1. AuBaSbTe3 (P2_1/c, monoclinic): DFT (r2SCAN) net magnetization 0.00 μ_B/atom
2. Al2CS (R-3m, rhombohedral): rev-vdW-DF2 net magnetization 0.00 μ_B/atom
3. TiK2F5 (Pnma, orthorhombic): r2SCAN+U net magnetization 0.12 μ_B/atom
4. PuRb2Br4Cl2 (C2/m, monoclinic): r2SCAN+U net magnetization 0.00 μ_B/atom
5. Cu2KTeCl8 (P-1, triclinic): r2SCAN+rVV10 net magnetization 0.00 μ_B/atom
6. Pb4Pd15Sc (P4/mmm, tetragonal): DFT (r2SCAN) net magnetization 0.00 μ_B/atom
7. CoSrLiF6 (P2_1/c, monoclinic): r2SCAN+U net magnetization 0.00 μ_B/atom
8. B2 RuAl (Pm-3m): optB86b-vdW net magnetization 0.00 μ_B/atom
9. VBa3KSb4 (P-43n, cubic): DFT (r2SCAN) net magnetization 0.00 μ_B/atom
10. Ba3Ni2O5 (Cmmm), on the lattice of Sr3Ni2O5: DFT (PBEsol) net magnetization 0.05 μ_B/atom
11. CoAuAgIn (I-4m2), at 6 GPa: SCAN net magnetization 0.00 μ_B/atom
12. Cr6CeS8 (R-3, rhombohedral): DFT (r2SCAN) net magnetization 0.00 μ_B/atom
13. Ga2Co5Mn (I4/mmm, tetragonal): DFT (PBEsol) net magnetization 1.12 μ_B/atom
14. Ta4CoS8 (P6_3/mmc, hexagonal): DFT (r2SCAN) net magnetization 0.00 μ_B/atom
15. RuInZn2O6 (C2/c, monoclinic): DFT (r2SCAN) net magnetization 0.00 μ_B/atom
16. Nb25Ba4O40 (P2/m, monoclinic): DFT (r2SCAN) net magnetization 0.00 μ_B/atom